First-principles data

| crystal | space group | functional | result |
|---|---|---|---|
| PrAuSn | P6₃/mmc | r2SCAN meta-GGA | unscreened intraband plasma energy 2.39 eV; unscreened plasma energy (minimum over polarisation directions) 1.59 eV; lowest-energy plasmon 12.18 eV; LSPR quality factor −ε′/ε″ (λ = 633 nm) 0.17; solar absorptance of an opaque sample 47 %; luminous transmittance of a 10 nm thick film 34 % |
| LaMg₃Ga₂ | Immm | r2SCAN meta-GGA | unscreened intraband plasma energy 2.27 eV; unscreened plasma energy (minimum over polarisation directions) 2.15 eV; lowest-energy plasmon 12.22 eV; solar absorptance of an opaque sample 39 %; luminous transmittance of a 10 nm thick film 15 %; spectral extent of optical hyperbolicity 0.00 eV |
| ScRhSb₂ | P3̄m1 | r2SCAN meta-GGA | unscreened intraband plasma energy 3.27 eV; lowest-energy plasmon 16.59 eV; solar absorptance of an opaque sample 50 %; luminous transmittance of a 10 nm thick film 24 %; spectral extent of optical hyperbolicity 0.00 eV; average interband dielectric loss factor ε″ over the 800–2500 nm band 21 |
| PdPtAuZn | P4mm | r2SCAN meta-GGA | unscreened intraband plasma energy 6.87 eV; unscreened plasma energy (minimum over polarisation directions) 6.76 eV; LSPR quality factor −ε′/ε″ (λ = 633 nm) 0.34; solar absorptance of an opaque sample 34 %; luminous transmittance of a 10 nm thick film 27 %; spectral extent of optical hyperbolicity 0.00 eV |
| Sr₂CuGe₂ | C2/m | r2SCAN meta-GGA | unscreened intraband plasma energy 2.47 eV; unscreened plasma energy (minimum over polarisation directions) 1.58 eV; lowest-energy plasmon 12.22 eV; solar absorptance of an opaque sample 57 %; luminous transmittance of a 10 nm thick film 33 %; spectral extent of optical hyperbolicity 0.24 eV |
| CuAuSi | F4̄3m | r2SCAN meta-GGA | unscreened intraband plasma energy 8.90 eV; lowest-energy plasmon 13.78 eV; LSPR quality factor −ε′/ε″ (λ = 633 nm) 7.0; solar absorptance of an opaque sample 17 %; luminous transmittance of a 10 nm thick film 63 %; average interband dielectric loss factor ε″ over the 800–2500 nm band 15 |
| RbCu₄Se₃ | P4/mmm | r2SCAN meta-GGA | unscreened intraband plasma energy 2.21 eV; unscreened plasma energy (minimum over polarisation directions) 1.09 eV; lowest-energy plasmon 1.06 eV; width of the transparent window on the high-energy side of the plasmon 0.36 eV; solar absorptance of an opaque sample 74 %; luminous transmittance of a 10 nm thick film 73 % |
| TiTa₂S₆ | C2/m | r2SCAN+rVV10 | unscreened intraband plasma energy 3.97 eV; unscreened plasma energy (minimum over polarisation directions) 1.34 eV; lowest-energy plasmon 21.31 eV; solar absorptance of an opaque sample 60 %; luminous transmittance of a 10 nm thick film 52 %; spectral extent of optical hyperbolicity 0.48 eV |
| Sr₂PdZn₃ | Pmm2 | r2SCAN meta-GGA | unscreened intraband plasma energy 5.20 eV; unscreened plasma energy (minimum over polarisation directions) 4.48 eV; lowest-energy plasmon 6.83 eV; LSPR quality factor −ε′/ε″ (λ = 633 nm) 1.3; solar absorptance of an opaque sample 30 % |
| C15 Laves phase CeMg₂ | - | r2SCAN meta-GGA | unscreened intraband plasma energy 2.76 eV; unscreened plasma energy (minimum over polarisation directions) 2.53 eV; lowest-energy plasmon 10.80 eV; LSPR quality factor −ε′/ε″ (λ = 633 nm) 0.81; solar absorptance of an opaque sample 34 %; luminous transmittance of a 10 nm thick film 34 % |
| ScTi₂B₆ | P6/mmm | r2SCAN meta-GGA | unscreened intraband plasma energy 5.01 eV; unscreened plasma energy (minimum over polarisation directions) 4.73 eV; lowest-energy plasmon 21.89 eV; solar absorptance of an opaque sample 48 %; luminous transmittance of a 10 nm thick film 22 %; spectral extent of optical hyperbolicity 0.00 eV |
| PtCuAl₃ | P2₁/m | r2SCAN meta-GGA | unscreened intraband plasma energy 5.89 eV; unscreened plasma energy (minimum over polarisation directions) 5.13 eV; lowest-energy plasmon 17.38 eV; LSPR quality factor −ε′/ε″ (λ = 633 nm) 0.39; solar absorptance of an opaque sample 35 %; luminous transmittance of a 10 nm thick film 29 % |
| Y₂MgRh₂ | C2/c | r2SCAN meta-GGA | unscreened intraband plasma energy 2.87 eV; unscreened plasma energy (minimum over polarisation directions) 2.72 eV; lowest-energy plasmon 12.11 eV; solar absorptance of an opaque sample 45 %; luminous transmittance of a 10 nm thick film 26 %; spectral extent of optical hyperbolicity 0.00 eV |
| MgZr₄In | Cmmm | r2SCAN meta-GGA | unscreened intraband plasma energy 3.40 eV; unscreened plasma energy (minimum over polarisation directions) 2.58 eV; lowest-energy plasmon 14.22 eV; LSPR quality factor −ε′/ε″ (λ = 633 nm) 0.01; solar absorptance of an opaque sample 41 %; luminous transmittance of a 10 nm thick film 21 % |
| TiW7 | Im-3m | r2SCAN meta-GGA | unscreened intraband plasma energy 5.94 eV; lowest-energy plasmon 15.96 eV; LSPR quality factor −ε′/ε″ (λ = 633 nm) 0.13; solar absorptance of an opaque sample 37 %; luminous transmittance of a 10 nm thick film 19 %; average interband dielectric loss factor ε″ over the 800–2500 nm band 36 |
| TiAu₄In | Pmmm | r2SCAN meta-GGA | unscreened intraband plasma energy 4.42 eV; unscreened plasma energy (minimum over polarisation directions) 2.77 eV; lowest-energy plasmon 10.76 eV; LSPR quality factor −ε′/ε″ (λ = 633 nm) 0.13; solar absorptance of an opaque sample 37 %; luminous transmittance of a 10 nm thick film 22 % |
| La₆SiSe₂S₃ | C2/m | r2SCAN+rVV10 | unscreened intraband plasma energy 3.16 eV; unscreened plasma energy (minimum over polarisation directions) 2.65 eV; lowest-energy plasmon 11.86 eV; solar absorptance of an opaque sample 55 %; luminous transmittance of a 10 nm thick film 62 %; spectral extent of optical hyperbolicity 0.00 eV |
| Y₂ZrPt₉ | P4/mmm | r2SCAN meta-GGA | unscreened intraband plasma energy 4.14 eV; unscreened plasma energy (minimum over polarisation directions) 4.07 eV; lowest-energy plasmon 12.94 eV; solar absorptance of an opaque sample 45 %; luminous transmittance of a 10 nm thick film 10 %; spectral extent of optical hyperbolicity 0.00 eV |
| Pd₄Cu₃Al₂ | P3̄m1 | r2SCAN meta-GGA | unscreened intraband plasma energy 6.08 eV; unscreened plasma energy (minimum over polarisation directions) 4.16 eV; lowest-energy plasmon 15.01 eV; LSPR quality factor −ε′/ε″ (λ = 633 nm) 0.95; solar absorptance of an opaque sample 30 %; luminous transmittance of a 10 nm thick film 36 % |
| Nb₂PdS₆ | C2/m | r2SCAN+rVV10 | unscreened intraband plasma energy 1.68 eV; unscreened plasma energy (minimum over polarisation directions) 0.24 eV; lowest-energy plasmon 21.88 eV; solar absorptance of an opaque sample 65 %; luminous transmittance of a 10 nm thick film 40 %; spectral extent of optical hyperbolicity 0.26 eV |
| CaLaPd₅Sn₂ | P4/mmm | r2SCAN meta-GGA | unscreened intraband plasma energy 4.41 eV; unscreened plasma energy (minimum over polarisation directions) 3.63 eV; lowest-energy plasmon 11.82 eV; solar absorptance of an opaque sample 42 %; luminous transmittance of a 10 nm thick film 23 %; spectral extent of optical hyperbolicity 0.00 eV |
| Ta₂MoAu | P4/mmm | r2SCAN meta-GGA | unscreened intraband plasma energy 4.82 eV; lowest-energy plasmon 14.88 eV; solar absorptance of an opaque sample 44 %; luminous transmittance of a 10 nm thick film 18 %; spectral extent of optical hyperbolicity 0.00 eV; average interband dielectric loss factor ε″ over the 800–2500 nm band 31 |
| Ta₂Pt₃Zn | P4/mmm | r2SCAN meta-GGA | unscreened intraband plasma energy 5.66 eV; unscreened plasma energy (minimum over polarisation directions) 5.47 eV; lowest-energy plasmon 13.79 eV; LSPR quality factor −ε′/ε″ (λ = 633 nm) 0.10; solar absorptance of an opaque sample 37 %; luminous transmittance of a 10 nm thick film 18 % |
| CuAuGa4 | P4/mmm | r2SCAN meta-GGA | unscreened intraband plasma energy 7.43 eV; unscreened plasma energy (minimum over polarisation directions) 6.90 eV; lowest-energy plasmon 14.47 eV; LSPR quality factor −ε′/ε″ (λ = 633 nm) 0.33; solar absorptance of an opaque sample 25 %; luminous transmittance of a 10 nm thick film 14 % |